SrLaMnTaO$_{6}$ (Pc)
functional: r²SCAN+U
total magnetic moment per atom: 0.00 Bohr magnetons per atom

hafnium orthosilicate (HfSiO$_{4}$) (I4$_{1}$/amd), interstitial Zn diffusion, zircon-type, 2+ charge state
functional: r2SCAN meta-GGA
migration barrier E$_{m}$ in the [0 0 1] direction: 0.04 eV
upper bound for the barrier height of long-range 3-D migration: 2.15 eV